C49 ZrSi₂ (001)/monoclinic SrGa₄O₇ (100) interface, fit 2 / r2SCAN+rVV10 (remark: this method failed a lab check: work of separation) / ideal work of separation 1.83 J m⁻²
Ru₂PtGa₄ (space group I4/mmm), Ru-99 Moessbauer spectrometry / r2SCAN / Ru Mössbauer isomer shift with respect to ruthenium metal -0.62 mm/s / quadrupole coupling eQV_zz at the Ru site 0.39 mm/s / V_zz(Ru) 5.08 ×10²¹ V/m² / Ru quadrupolar asymmetry parameter η_Q 0.31
ZnMnF₄ (space group P2₁/c) / r2SCAN+U and HSE06 / frequency ω of the strongest infrared-active mode 369 cm-1 / absolute infrared intensity of the most intense band 277 km/mol / total infrared intensity 1434 km/mol / highest polar LO phonon frequency 506 cm-1
Ta₂Mo₄C₃ (space group Cm) / PET-OMat-S (machine-learned potential) (remark: without LO-TO splitting) / ω_max(Γ) 667 cm-1
Zn0.8125Cd0.1875Se/Hg0.25Zn0.75Se on GaAs(001) / HSE06 with spin–orbit coupling / conduction-band edge of the second layer above that of the first layer -0.414 eV / valence-band edge of the first layer above that of the second layer -0.193 eV / calculated energy gap of the first layer 2.07 eV / calculated energy gap of the second layer 1.46 eV
Ac₃O₄I (space group P4/mmm), tellurium substituting for iodine, sublattice concentration 1/4 / HSE06 / calculated width of the largest electronic gap close to E_F 3.324 eV / calculated energy gap between occupied and unoccupied states 0.000 eV / total spin moment per cell 1 Bohr magnetons / maximum site-projected spin moment 0.702 Bohr magnetons
Y₂CoAl (space group P4/mmm), (110)-oriented surface, t_film = 4.8 Å / HSE06 (remark: doubtful) / DOS spin polarization near E_F -44.22 %
CuNiAl (space group P3m1) / PBEsol / volume per atom 12 Å³/atom
MgAg₄Au₄ (space group I4/mmm) / r2SCAN / unscreened Drude plasma energy 7.45 eV / smallest principal Drude plasma energy ħω_p 7.02 eV / plasmonic quality factor −ε_1/ε_2 at 633 nm 3.8 / solar-weighted absorptance of an optically thick sample 17 % / VLT (10 nm film) 51 % / width of the hyperbolic region 0.00 eV
Zr₂Ti₂CrN₅ (space group I4mm) / r2SCAN (remark: not the ground state) / unit-cell parameter a 3.120 Å / lattice parameter c 21.77 Å
Co₃PtNi₂ (space group P2/m) / EAM (force field) / G_H 63.01 GPa / polycrystalline Young's modulus (Hill) 169.8 GPa / ν_H 0.348 / longitudinal acoustic velocity (polycrystalline average) 4.787 km s⁻¹ / shear sound speed (polycrystalline) 2.313 km s⁻¹ / elastic Debye temperature θ_D 342.9 K
CsAmPS₄ (space group P2₁/m) / r2SCAN+rVV10 / energy above hull (E_hull) 25 meV atom⁻¹ / cohesion energy 4.06 eV atom⁻¹ / D_calc 4.78 g/cm3 / ΔH_f (incl. SOC) -1.287 eV atom⁻¹
AgBiFe2O6(O2) (space group P1), (-112) surface, ending in Ag over O and, on the other side, ending in Bi over O / r2SCAN / mean specific surface energy 0.48 J m⁻² / mean tensile surface stress τ (in-plane average) 0.1 N/m
SrPbSe₂ (space group R-3m) / HLE17 / harmonic mean of the directional hole effective masses 0.465 m0
CaAgRhF6 (space group P42nm) / r2SCAN shifted to the HSE06 gap / direct absorption onset at α = 1 μm⁻¹ 3.89 eV / calculated E_onset − E_g 0.04 eV / direct absorption onset at α = 10 μm⁻¹ 4.05 eV / 589 nm absorption coefficient due to k-conserving transitions 0.00 per μm / ideal PCE at 0.5 μm absorber thickness (direct transitions only) 0.1 %
LaNi₄Pd (space group Cmmm) / r2SCAN / imaginary part of the dielectric constant due to interband transitions at 3 eV 14 / imaginary part of the dielectric constant due to interband transitions at 5 eV 7.1
cristobalite-type BAsO4 (space group I-4) / HSE06 / ΔE_f -1.8 eV atom⁻¹
MgMo₄Ir₅ (space group P4/mmm) / r2SCAN (remark: metallic, and in good metals electrons carry most of the heat) / B/G 1.72 / longitudinal wave speed c_L 5.61 km s⁻¹ / shear-wave speed c_s 3.21 km s⁻¹ / mean acoustic wave velocity 3.57 km s⁻¹ / θ_D 433 K / lower limit of lattice thermal conductivity 1.1 W/m-K
Ti₄Ni₃Cu (space group P2) / r2SCAN / magnetic moment per atom 0.1 μ_B/atom
Ba4TiSb4 (space group P42/nmc), interstitial Ba / r2SCAN+rVV10 with HSE06 band edges (remark: further charges may be stable) / number of unpaired electrons (q = +2) 0.00 / number of unpaired electrons (q = +1) 1
Mg2SiSe4 (space group I-42m) / r2SCAN and r2SCAN+rVV10 / low-frequency dielectric constant 7
Ti₃MnRu₂Al₃ (space group P-62m) / r2SCAN / ΔE_f -0.5 eV atom⁻¹
RbC₂N₂Br (space group C2/m), (001)-plane biaxial strain: -0.75% / HSE06 / calculated E_gap 6.7 eV
cubic Si (110)/tetragonal ZnGeAs₂ (110) / r2SCAN+rVV10 with dielectric-dependent hybrid r2SCAN band edges (remark: not checked against measurements) / valence-band edge of the film above that of the substrate -0.32 eV / conduction-band edge of the film above that of the substrate -0.19 eV
Sr₂AlGeP (space group P2₁/m), boron substituting for germanium / HSE06 / E(1-/0) - E_VBM 0.38 eV / E_CBM - E(1-/0) 0.30 eV
AlBP₂ (space group R3m), under uniaxial strain of +1% in the [0001] direction / r2SCAN / strain averaged over the two transverse directions -0.181 %
ordered In₀.₇₅Ga₀.₂₅Sb (space group P-4m2) / r2SCAN / lowest ω_opt(Γ) (< 0 if imaginary) 38.32 cm-1 / average lattice thermal conductivity at 300 K 11.97 W/m-K / phonon thermal conductivity perpendicular to the c-axis at 300 K 12.54 W/m-K / c-axis lattice thermal conductivity at 300 K 10.82 W/m-K / mean phonon thermal conductivity κ_ph at 300 K, excluding phonon-isotope scattering 12.05 W/m-K
Cd4Mg3S2Se5 (space group R3m) / PET-OMat-S (machine-learned potential) (remark: without LO-TO splitting) / ω_max(Γ) 311 cm-1
ScHfCu (space group P4/nmm) / r2SCAN / magnetic moment per atom 0.3 μ_B/atom
FeCu4 (space group R-3m) / r2SCAN / ΔE_f 0.1 eV atom⁻¹
C₆H₈MnN₁₀O₂ (space group Aea2) / r2SCAN+rVV10 / B/G 2.25 / longitudinal wave speed c_L 5.00 km s⁻¹ / shear-wave speed c_s 2.64 km s⁻¹ / mean acoustic wave velocity 2.95 km s⁻¹ / θ_D 417 K / lower limit of lattice thermal conductivity 1.3 W/m-K
CaInSn2 (space group P4/mmm) / r2SCAN / minimum Ca–Sn interatomic distance 3.32 Å / minimum In–Sn interatomic distance 3.32 Å